First-principles data

[HSE06 hybrid DFT] Ag1 As1 Se1 [P3̄m1, #164]: cell volume V (6 atoms) = 155.8 Å³, volume per atom = 25.96 Å³
[r2SCAN meta-GGA] LaNi9Si2 [I41/amd]: cell volume V (48 atoms) = 590.4 Å³
[r2SCAN meta-GGA] Ir1 Ni1 Pt1 V1 [Pmmm, #47] (remark: doubtful): cell volume V = 53.01 Å³, number of formula units Z = 1, volume per atom = 13.25 Å³
[r2SCAN meta-GGA] BaGaThN3 [P21/m]: cell volume V = 227.0 Å³, number of formula units Z = 2